Calculated properties

GeMnO$_{6}$Ti$_{2}$ (R3, No. 146) by r2SCAN+U and HSE06 (remark: signs depend on the cell's orientation) -> piezoelectric charge constant (d$_{11}$) -11.7 pC/N, piezoelectric charge constant (d$_{14}$) 0.7 pC/N, piezoelectric charge constant (d$_{15}$) -40.6 pC/N, piezoelectric charge constant (d$_{22}$) -1.7 pC/N, piezoelectric charge constant (d$_{31}$) -5.1 pC/N, piezoelectric charge constant (d$_{33}$) 12.6 pC/N
Al$_{3}$As$_{6}$Ga$_{4}$N (R3m, No. 160) by PET-MAD-S 1.6 (machine-learned potential) -> elastic stiffness c11 58.08 GPa, elastic stiffness c12 120.9 GPa, elastic stiffness c13 36.27 GPa, elastic stiffness c33 163.3 GPa, elastic stiffness c44 30.64 GPa
InS$_{3}$Si (P$\bar{3}$1m, No. 162), +1% biaxial strain in the (0001) plane by PET-MAD-S 1.6+D3(BJ) (machine-learned potential) (remark: without LO-TO splitting) -> maximum zone-center phonon frequency (no LO-TO splitting) 614 cm⁻¹
Ba$_{2}$Nb$_{2}$O$_{7}$ (C2/m, No. 12) by r²SCAN -> formation energy per atom -3.08 eV atom⁻¹